* Ti2AgN [#166]: r²SCAN N(EF) 0.28 per eV per atom
* Ba2IrNSe [#123]: r²SCAN+rVV10 N(EF) 0.15 per eV per atom